According to PET-OMAD-S (machine-learned potential), Ga6AlBP4Sb4 [No. 8] has a conventional cell volume (Z = 2) of 727.4 Å³. At the r2SCAN meta-GGA level, Os4Ni5 [No. 139] shows a cell volume of 219.2 Å³ and a number of formula units Z of 2. At the r2SCAN meta-GGA level, TaPt2 [I4/mmm] shows a unit cell volume (Z = 2) of 96.93 Å³ and a volume per atom of 16.15 Å³. According to r²SCAN+rVV10, GeSe [No. 166] has a volume of the conventional unit cell (hexagonal axes, 24 atoms) of 593.8 Å³. According to GGA-PBEsol, Na5AgAs2 [No. 12] has a cell volume V (Z = 2) of 375.2 Å³ and a volume per atom of 23.45 Å³. According to r²SCAN+D3(BJ), C10H6Cl2N2O4 [No. 2] has a unit-cell volume of 275.9 Å³, a number of formula units Z of 1 and a volume per atom of 11.50 Å³. According to r2SCAN meta-GGA, Al8N4P2SbAs [No. 8] has a unit cell volume (32 atoms) of 491.3 Å³. According to SCAN, LiZnP [F-43m] has a unit cell volume of 184.5 Å³ and a number of formula units Z of 4.